Simulation summary

compound & symmetry & theory & result \\
\hline
UAg$_{2}$Rb$_{2}$Se$_{4}$ & C2/m, #12 & r²SCAN+rVV10 & E above hull 0.0 meV atom⁻¹; cohesion energy 3.91 eV/atom; density ρ 6.24 g/cm³ \\
Zn$_{4}$Cu$_{2}$Pd & I4/mmm, #139 & DFT (r2SCAN) & absorption cross section per particle volume (C$_{abs}$/V) for a small sphere immersed in water, 400 to 700 nm 30 μm²/μm³; absorption cross section per particle volume (C$_{abs}$/V) for a small sphere immersed in water, 700 to 1350 nm 1.6 μm²/μm³ \\